Simulation summary

[HSEsol] Cu2CdHfTe4 in Pma2: cell volume (Z = 2) = 467.8 Å³
[r2SCAN+rVV10] ScGa in Pm-3m: conventional cell volume = 36.84 Å³, number of atoms in the cell = 2
[DFT-r2SCAN] BaPdAl2 in Cmcm: unit cell volume = 394.7 Å³, number of atoms in the cell = 16
[DFT-PBEsol] rock-salt LiCl in Fm-3m: conventional cell volume = 131.0 Å³, number of atoms in the cell = 8
[DFT-PBEsol] Pd3Sn in Pmmn: conventional cell volume = 125.4 Å³, number of formula units Z = 2
[DFT-PBE] SrTiTe3 in P63/mmc: unit cell volume (10 atoms) = 310.4 Å³
[DFT-r2SCAN] Li2TlAsI6 in R-3: cell volume (hexagonal axes) = 1141 Å³, number of formula units Z = 3
[Stillinger-Weber (force field)] CdHg3Te4 in P-43m: conventional cell volume = 270.1 Å³, number of formula units Z = 1
[MACE-MPA-0 (machine-learned potential)] TiAuZn in P63/mmc: volume of the conventional unit cell = 98.98 Å³, number of formula units Z = 2
[revPBE] bcc Sr: unit-cell volume = 105.8 Å³, number of atoms in the cell = 2
[r2SCAN+U] BaYFe4O7 in P21: unit cell volume = 361.7 Å³, number of formula units Z = 2
[PBE+D3(BJ)] Bi3SbTe6 in Pm: unit cell volume (Z = 1) = 332.0 Å³
[rev-vdW-DF2] Ge2SbGaTe5 in P3m1: unit-cell volume = 255.5 Å³, number of formula units Z = 1
[r2SCAN+rVV10] Rb5Sc3Mo2S10 in C2/m: volume of the conventional unit cell = 922.8 Å³, number of formula units Z = 2, volume per atom = 23.07 Å³
[DFT-r2SCAN] BeCN2 in R-3c: unit cell volume (hexagonal axes, 72 atoms) = 709.2 Å³
[MACE-MPA-0 (machine-learned potential)] Lu4Si3GeS4 in I-42m: unit cell volume = 450.4 Å³, number of atoms in the cell = 24, volume per atom = 18.77 Å³
[r2SCAN+rVV10] RuRhZnSn in F-43m: unit-cell volume = 236.8 Å³, number of atoms in the cell = 16, volume per atom = 14.80 Å³
[DFT-PBE] rhombohedral BaTiO3 in R3m: cell volume V (hexagonal axes, 15 atoms) = 200.5 Å³, volume per atom = 13.37 Å³
[DFT-r2SCAN] CdHg3Se2Te2 in R3m: unit-cell volume (hexagonal axes) = 775.6 Å³, number of formula units Z = 3
[DFT-PBEsol] Pd2CuAl3 in P-3m1: unit cell volume = 82.21 Å³, number of formula units Z = 1
[rSCAN] wurtzite GaAs: conventional cell volume (4 atoms) = 91.67 Å³
[r2SCAN+rVV10] C30H24Mo4N6Ni2O14 in P-1: unit cell volume (Z = 1) = 828.8 Å³
[r2SCAN+rVV10] Ag5Cl7 in P-1: cell volume V (12 atoms) = 258.6 Å³
[r2SCAN+SOC] Mg6IrPd2 in P-3m1: cell volume = 154.1 Å³, number of atoms in the cell = 9, volume per atom = 17.13 Å³
[r2SCAN+U] MnP2O7 in C2: conventional cell volume = 211.2 Å³, number of formula units Z = 2
[PET-MAD-S 1.6 (machine-learned potential)] InAlBi2 in R-3m: unit cell volume (hexagonal axes) = 341.0 Å³, number of formula units Z = 3, volume per atom = 28.42 Å³
[DFT-PBEsol] Hg3SeTe2 in P3m1: volume of the conventional unit cell = 195.8 Å³, number of atoms in the cell = 6
[DFT-r2SCAN] ScNi2In in P63/mmc: conventional cell volume (Z = 2) = 126.6 Å³
[DFT-r2SCAN] GdTeI6 in P1: volume of the conventional unit cell (8 atoms) = 373.3 Å³
[DFT-PBEsol] Ga2S2Se in I41md: unit cell volume (Z = 4) = 488.5 Å³
[DFT-PBE] L12 Fe3Pt in Pm-3m: unit cell volume = 52.18 Å³, number of formula units Z = 1, volume per atom = 13.04 Å³
[DFT-r2SCAN] Na2ZnSnTe4 in I-4: volume of the conventional unit cell = 574.6 Å³, number of formula units Z = 2